Simulation summary

[DFT (r2SCAN)] Ti2Ni3Al (Cmmm): volume of the unit cell = 155.4 Å³, number of atoms in the cell = 12, volume per atom = 12.95 Å³
[r2SCAN+rVV10] orthorhombic LaBiO₂Te (Pnma): volume of the unit cell = 419.4 Å³, number of formula units Z = 4, volume per atom = 20.97 Å³
[DFT (PBEsol)] orthorhombic scandium gallium nitride Sc₆GaN₇ (Immm): volume of the unit cell = 305.9 Å³, number of atoms in the cell = 28
[DFT (r2SCAN)] rhombohedral barium gold silicide BaAu₆Si (R3̄m): volume of the unit cell (hexagonal axes) = 532.8 Å³, number of formula units Z = 3, volume per atom = 22.20 Å³
[DFT (r2SCAN)] hexagonal Rb₂B₄N₄S (P6₃/mmc): volume of the unit cell (22 atoms) = 412.5 Å³
[DFT (LDA)] tetragonal intermetallic Ir₃Rh (P4/mmm): volume of the unit cell = 54.83 Å³, number of atoms in the cell = 4
[MACE-MPA-0 (machine-learned potential)] monoclinic potassium actinium scandium selenide K₂AcScSe₄ (P2/m): volume of the unit cell (Z = 1) = 248.9 Å³, volume per atom = 31.11 Å³
[r2SCAN+D3(BJ)-ATM] orthorhombic intermetallic Nb₄Mo₃Pt (Pmmm): volume of the unit cell = 132.4 Å³, number of formula units Z = 1
[DFT (PBEsol)] hexagonal calcium aluminum germanide CaAlGe (P6₃mc): volume of the unit cell = 134.8 Å³, number of formula units Z = 2, volume per atom = 22.46 Å³
[DFT (r2SCAN)] orthorhombic intermetallic ScCo₂Al (Pmma): volume of the unit cell = 119.7 Å³, number of atoms in the cell = 8, volume per atom = 14.96 Å³
[PET-OMAD-S+D3(BJ) (machine-learned potential)] orthorhombic Na₂HgBr₂Cl₂ (Cmmm): volume of the unit cell (14 atoms) = 346.4 Å³
[MACE-MPA-0 (machine-learned potential)] tetragonal strontium hafnium tin oxide Sr₂HfSnO₆ (P4/mmm): volume of the unit cell = 140.0 Å³, number of formula units Z = 1, volume per atom = 14.00 Å³
[PET-OMat-S (machine-learned potential)] tetragonal Rb₂AsBr₅ (I4mm): volume of the unit cell (Z = 2) = 631.1 Å³
[revPBE] γ-Si₃N₄ (Fd3̄m): volume of the unit cell (56 atoms) = 478.5 Å³
[r2SCAN+D3(BJ)] SI (Aea2): volume of the unit cell (Z = 8) = 529.0 Å³
[DFT (PBE)] orthorhombic Nb₂AsP (Imm2): volume of the unit cell = 134.6 Å³, number of formula units Z = 2, volume per atom = 16.83 Å³
[DFT (LDA)] monoclinic Zn₃Al₃As₂PS₃ (Cm): volume of the unit cell (Z = 2) = 480.6 Å³
[r2SCAN+D4] orthorhombic magnesium zinc oxide MgZn₃O₄ (Pmc2₁): volume of the unit cell = 188.2 Å³, number of atoms in the cell = 16, volume per atom = 11.76 Å³
[DFT (r2SCAN)] cubic Be₃AsN (Pm3̄m): volume of the unit cell = 46.75 Å³, number of atoms in the cell = 5, volume per atom = 9.350 Å³
[DFT (PBE)] monoclinic hafnium zirconium tin sulfide HfZrSn₂S₈ (C2/m): volume of the unit cell = 581.9 Å³, number of atoms in the cell = 24, volume per atom = 24.25 Å³
[vdW-DF2] orthorhombic barium phosphide Ba₅P₄ (Cmce): volume of the unit cell = 1264 Å³, number of formula units Z = 4
[r2SCAN+rVV10] Th13O14Te12 (P-3m1): volume of the unit cell = 963.3 Å³, number of formula units Z = 1, volume per atom = 24.70 Å³
[DFT (LDA)] BeO (P42/mnm): volume of the unit cell (8 atoms) = 56.33 Å³
[DFT (r2SCAN)] AcIr3Ge2 (P6/mmm): volume of the unit cell = 109.2 Å³, number of atoms in the cell = 6